Hg3TeS2 [C2]
functional: a search for surface states (r²SCAN+rVV10)
calculated total in-gap energy width of surface states: 0.00 eV
calculated extent of occupied surface states into the band gap: 0.00 eV
calculated energy depth to which empty surface states extend into the bandgap: 0.00 eV